First-principles data

Formula & Space group & Functional & Result \\
\hline
C8H6O4S2 & P-1 & r²SCAN+D4 & crystallographic density D$_{x}$ 1.74 g/cc; decomposition energy (negative if stable) 175 meV/atom \\
EuSiN2 & P21/c & GGA-PBE & crystallographic density D$_{x}$ 6.30 g/cc; cohesive energy per atom 5.41 eV/atom \\
Sm$_{2}$Bi & #139 & r²SCAN & crystallographic density D$_{x}$ 9.15 g/cc; total DOS at the Fermi energy 0.84 per eV per atom \\
Na2SiS3 & Cmc21 & r²SCAN & crystallographic density D$_{x}$ 1.97 g/cc; decomposition energy (negative if stable) 32 meV/atom; cohesive energy per atom 3.78 eV/atom \\